First-principles data

formula  symmetry  method  E_above_hull [meV atom⁻¹]  atomisation energy per atom [eV per atom]  N(E$_F$) [per eV per atom]  γ$_{band}$ [mJ/(mol K²)]  D$_{calc}$ [g/cm³]
ZrTiRu  Imma  DFT-r2SCAN  67  6.05  1.01  7.11  7.62